Calculated properties

Crystal	Space group	Case	Functional	Remark	Result
MoSSe3Sn	P3m1	1.5 GPa	rVV10	without LO-TO splitting	highest optical phonon frequency at Γ 294 cm-1
CuF12V2	P-1	-	r2SCAN+rVV10	-	maximum phonon frequency 820 cm-1; maximum longitudinal phonon frequency at the Gamma point 820 cm-1; mean phonon frequency 326 cm-1; Debye temperature Θ_D based on the mean phonon frequency ⟨ω⟩ 626 K; largest gap in the phonon spectrum 51 cm-1; zero-point vibrational energy (ZPVE) 60.7 meV atom⁻¹
Au6Nb2Ta	R-3m	6 GPa	OFR2	-	volume 16.4 Å³/atom
BaGa2H6	R3m	-	rVV10	doubtful	hole effective mass (harmonic mean over directions) 1.042 m₀
La2O2Se	P-3m1	(01-11) surface, ending in O over La	r2SCAN	-	E_surf 0.56 J m⁻²
AlBaGe2Zn	I-4m2	-	r2SCAN	-	unscreened plasma energy of the conduction electrons 4.04 eV; lowest unscreened intraband plasma energy over electric-field directions 3.86 eV; position of the lowest plasmon resonance 12.55 eV; total solar absorptance of an opaque surface 51 %; T_vis of a 10 nm film 30 %; spectral width of the indefinite-permittivity range 0.00 eV
Ta3VIr4	P2/m	-	r2SCAN	-	imaginary part of the interband dielectric function at 3 eV 27; imaginary part of the interband dielectric function at 5 eV 14
GdInI	P-3m1	-	r2SCAN+rVV10	-	calculated VBM–CBM gap 0.13 eV
K4Na2BiAs	P-6m2	-	r2SCAN+rVV10 shifted to the HSE06 gap	-	refractive index at 589 nm (E ⊥ c) 3.57; refractive index along the c axis at 589 nm 3.21
BiIn4Mg	Cmcm	-	r2SCAN	-	n(Bi 6p) per atom summed over filled states 3.1; Bi 6p-band center vs. E_F (occupied states) -2.87 eV
CuNO3	R-3c	-	r2SCAN	-	Cu RMS displacement per axis at 298 K 0.122 Å; N RMS displacement per axis at 298 K 0.108 Å; O RMS displacement per axis at 298 K 0.123 Å
Sr0.5Pb0.5Sn0.25Ge0.75O3/CaHf0.5Sn0.5O3 on KTaO3(001)	-	-	a dielectric-dependent hybrid+SOC	this method failed a lab check: barrier for electrons	barrier height for electrons going from Sr0.5Pb0.5Sn0.25Ge0.75O3 to CaHf0.5Sn0.5O3 3.774 eV
C9H4ClNO4	P21/c	-	r2SCAN+rVV10	-	Cl NQCC (absolute value) 72.5 MHz; position of the highest-frequency peak in the chlorine NQR spectrum 36.6 MHz
ZrTi2C	Cmmm	-	LDA	-	volume 15.0 Å³/atom
Ba2Nb2O7	Cmc21	600 K	r2SCAN	-	third-order force as a percentage of the second-order force for classical thermal displacements 21; percentage contribution of four-phonon processes to the scattering of heat-carrying phonons 17; coherence contribution to lattice thermal conductivity in percent 46
NaCu2SbSe4	I-42m	-	HSE06	-	volume 25.6 Å³/atom
Fe3Ni3Pd2	Pmmm	-	r2SCAN	-	mean Bader atomic volume of iron 10.8 Å^3; mean Bader atomic volume of nickel 11.6 Å^3; mean Bader atomic volume of palladium 15.7 Å^3
Se3Zr	Cmcm	mobile electrons	HSE06+SOC	-	thermopower S with 1e+18 carriers/cm³ at 600 K -623 μV/K; thermopower S with 1e+19 carriers/cm³ at 600 K -426 μV/K; thermopower S with 1e+20 carriers/cm³ at 600 K -232 μV/K; thermopower S with 1e+21 carriers/cm³ at 600 K -84 μV/K
MgSiAsP	Cc	C on As's site	HSE06	further charges may be stable	(0/-1) thermodynamic transition level above the valence band edge 0.16 eV; (0/-1) thermodynamic transition level below the conduction band edge 1.71 eV
C6H5F	P43212	-	HSE06	-	calculated VBM–CBM gap 5.35 eV
BiTe2Tl	R-3m	native Te interstitial, defect formation energy minimized over growth conditions	r2SCAN+rVV10 with HSE06 band edges	-	formation energy at the VBM for charge state +4 2.06 eV; formation energy at the VBM for charge state +3 1.70 eV; formation energy at the VBM for charge state +2 1.53 eV; formation energy at the VBM for charge state +1 1.64 eV; formation energy at the VBM for charge state 0 1.38 eV; formation energy at the VBM for charge state -1 2.44 eV
F5IrSr	C2/c	-	r2SCAN	-	E_hull 94 meV atom⁻¹; cohesion energy 4.56 eV atom⁻¹; mass density 5.32 g/cm³; SOC-corrected formation energy -2.678 eV atom⁻¹
AsCoO6Sb	P-31c	600 K	r2SCAN+U	-	lattice thermal conductivity along the a axis 6.2 W/(m K); lattice thermal conductivity κ_l in the b direction 6.2 W/(m K); lattice part of the thermal conductivity along c 4.0 W/(m K)
K2Na2MgZn3P4	Fmm2	-	HSE06	-	Voigt–Reuss–Hill shear modulus 20.62 GPa; VRH Young's modulus 50.39 GPa; maximum phonon frequency at Γ (simulation cell) 339.2 cm-1; E_mix (ref. KNaMg2P2 and KNaZn2P2, both P4mm) -0.701 meV atom⁻¹; Hill-averaged Poisson ratio 0.222; polycrystalline P-wave velocity 4.415 km s⁻¹